DFT results

At the r²SCAN level, rhombohedral CaMnO₃ in R3̄c shows a unit cell volume (hexagonal axes) of 307.5 Å³ and a number of formula units Z of 6. At the r²SCAN level, cubic Cu₆₃Sn in Fm3̄m shows a unit cell volume (256 atoms) of 2972 Å³. According to PET-OMat-S (machine-learned potential), orthorhombic CaSn in Cmcm has a unit cell volume of 246.4 Å³, a number of atoms in the cell of 8 and a volume per atom of 30.80 Å³. According to r²SCAN, tetragonal BaGe₂As₂ in P4₂mc has a unit cell volume (20 atoms) of 537.6 Å³ and a volume per atom of 26.88 Å³.